Computed values

Task: estimate the r2SCAN with HSE06 band edges result for Nb on the Ti site in rutile (TiO2) (remark: further charges may be stable).
Answer: E_ZPL (hole capture, initial charge 0) 3.18 eV, lattice reorganization energy λ (h⁺ capture, initial q = 0) 0.72 eV, average phonon energy for hole capture in charge state 0 78 meV, lower limit of the Huang-Rhys parameter for hole capture at q = 0 9.3, classical activation energy for non-radiative capture of a hole by the defect with charge 0 2.10 eV and emission peak energy for radiative hole capture in charge state 0 2.46 eV

Task: estimate the r2SCAN+rVV10 with HSE06 band edges result for Co on the Mg site in Mg2CdZnSe4 (I-42m, #121).
Answer: zero-phonon line for electron capture in charge state +1 2.47 eV, Franck–Condon shift for electron capture at charge +1 0.25 eV, mean phonon energy ħω for electron capture at q = +1 27 meV, lower limit of the Huang-Rhys parameter for electron capture at q = +1 9.3, classical electron capture barrier for charge state +1 4.89 eV and vertical emission energy for radiative electron capture by the +1 state 2.22 eV

Task: estimate the r2SCAN+rVV10 with HSE06 band edges result for Cl vacancy in Ca3AsCl3 (Pm-3m).
Answer: E_ZPL (hole capture, initial charge 0) 1.57 eV, lattice reorganization energy λ (h⁺ capture, initial q = 0) 0.68 eV, average phonon energy for hole capture in charge state 0 24 meV, lower limit of the Huang-Rhys parameter for hole capture at q = 0 27.8, classical activation energy for non-radiative capture of a hole by the defect with charge 0 0.29 eV and emission peak energy for radiative hole capture in charge state 0 0.89 eV

Q: What does r2SCAN with HSE06 band edges give for Mg on Li's site in Li2Pt(IO3)6 (P3) (site 1a at 0 0 0)?
A: The E_ZPL (hole capture, initial charge 0) is 2.31 eV, the lattice reorganization energy λ (h⁺ capture, initial q = 0) is 1.04 eV, the average phonon energy for hole capture in charge state 0 is 57 meV, the lower limit of the Huang-Rhys parameter for hole capture at q = 0 is 18.1, the classical activation energy for non-radiative capture of a hole by the defect with charge 0 is 0.39 eV and the emission peak energy for radiative hole capture in charge state 0 is 1.27 eV.

Task: estimate the r2SCAN+rVV10 with HSE06 band edges result for the N vacancy in C6H6N4O3Pb (P-1, #2) (on the 2i (0.32, 0.63, 0.91) site) (remark: further charges may be stable; Its formation energy is below zero at every Fermi level, so either the crystal takes up this defect in bulk, or a competing phase that would limit it isn't listed).
Answer: E_ZPL (hole capture, initial charge 0) 2.51 eV, lattice reorganization energy λ (h⁺ capture, initial q = 0) 1.10 eV, average phonon energy for hole capture in charge state 0 148 meV, classical activation energy for non-radiative capture of a hole by the defect with charge 0 0.45 eV, emission peak energy for radiative hole capture in charge state 0 1.41 eV and emission FWHM at 300 K for hole capture in charge state 0 0.95 eV

Q: What does r2SCAN with HSE06 band edges give for N on the O site in SrLaInO4 (Pca2_1, #29) (Wyckoff position 4a (0.03, 0.95, 0.69)) (remark: further charges may be stable)?
A: The zero-phonon line for electron capture in charge state 0 is 2.51 eV, the mean phonon energy ħω for electron capture at q = 0 is 50 meV and the vertical emission energy for radiative electron capture by the 0 state is 1.53 eV.

Q: What does r2SCAN+rVV10 with HSE06 band edges give for Ni on Ge's site in GeO (Pca21)?
A: The E_ZPL (hole capture, initial charge -2) is 1.38 eV, the lattice reorganization energy λ (h⁺ capture, initial q = -2) is 0.51 eV, the average phonon energy for hole capture in charge state -2 is 49 meV, the lower limit of the Huang-Rhys parameter for hole capture at q = -2 is 10.5, the classical activation energy for non-radiative capture of a hole by the defect with charge -2 is 0.37 eV and the emission peak energy for radiative hole capture in charge state -2 is 0.87 eV.

Q: What does r2SCAN with HSE06 band edges give for Y on Sr's site in SrLaMgTaO6 (Pc) (remark: further charges may be stable)?
A: The E_ZPL (hole capture, initial charge 0) is 4.83 eV, the lattice reorganization energy λ (h⁺ capture, initial q = 0) is 1.07 eV, the average phonon energy for hole capture in charge state 0 is 66 meV, the lower limit of the Huang-Rhys parameter for hole capture at q = 0 is 16.3, the classical activation energy for non-radiative capture of a hole by the defect with charge 0 is 3.29 eV and the emission peak energy for radiative hole capture in charge state 0 is 3.76 eV.